Calculated properties

r2SCAN+rVV10 gives NaMn₂AlO₆ [Cmcm] (remark: the magnetic order is undecided) a largest local moment of 2.54 μ_B, a net magnetization of 0.00 T and a lowest energy among non-FM spin configurations, referenced to FM of 0.0 meV per magnetic atom.

r2SCAN+U gives vanadyl molybdate (VMoO₅) [P4/n] a ΔEf of -2.17 eV per atom.